DFT results

Task: estimate the r²SCAN result for ilmenite-type zinc metagermanate (space group R-3, rhombohedral).
Answer: cell volume (hexagonal axes, Z = 6) 297.0 Å³

Task: estimate the r²SCAN result for Na2NiP (space group P4/nmm, tetragonal).
Answer: cell volume (8 atoms) 171.9 Å³

Task: estimate the HSE06 result for MgScTiCSn (space group Pmmm, orthorhombic).
Answer: cell volume 83.43 Å³ and number of formula units Z 1

Task: estimate the HSE06 result for Sn3Pb2Si3 (space group Amm2, orthorhombic).
Answer: cell volume 482.3 Å³, number of formula units Z 2 and volume per atom 30.15 Å³

Task: estimate the PBEsol result for B32 LiGa (remark: doubtful).
Answer: cell volume (Z = 8) 232.9 Å³

Task: estimate the PBE result for Ga3PAs2 (space group P3m1, trigonal).
Answer: cell volume 136.4 Å³ and number of atoms in the cell 6

Task: estimate the HSE06 result for Gd3KNa2S6 (space group C2/m, monoclinic).
Answer: cell volume 591.0 Å³ and number of atoms in the cell 24

Task: estimate the r²SCAN result for MgMoBe4 (space group F-43m, cubic).
Answer: cell volume (Z = 4) 259.4 Å³